| Crystal | Symmetry | System | Functional | Lattice thermal conductivity [W/(m K)] | Isotopically pure lattice thermal conductivity [W/(m K)] | Lattice thermal conductivity in 100 nm grains [W/(m K)] | Lattice thermal diffusivity [mm²/s] | Isochoric heat capacity [MJ/(m³ K)] | Heat capacity weighted anharmonic linewidth percent of frequency |
|---|---|---|---|---|---|---|---|---|---|
| Ga$_{2}$InN$_{3}$ | Cmc2$_{1}$, No. 36 | 600 K | r²SCAN | 28 | 29 | 13 | 9.3 | 3.00 | 0.65 |